Calculated properties

monoclinic Sr5Ba2 in C2/m | DFT (r2SCAN) | mean Bader charge (Ba): 0.38 e | mean Bader charge (Sr): -0.15 e